DFT results

r2SCAN gives Y4Ni2InSn4 [C2/m] a resistivity–mean free path product along the worst axis of 46.0 ×10⁻¹⁶ Ω m².
r2SCAN gives Ag₅Mg₃ [Cmmm, no. 65] a resistivity–mean free path product along the worst axis of 9.53 ×10⁻¹⁶ Ω m².